Computed values

Calculations on P63/mcm Zr5Al3C(10-10) on Fm-3m ScSb(100) with r²SCAN+rVV10 yield a work of separation of 1.74 J/m², a shortest distance across of 2.59 Å and a contact potential of 0.30 eV.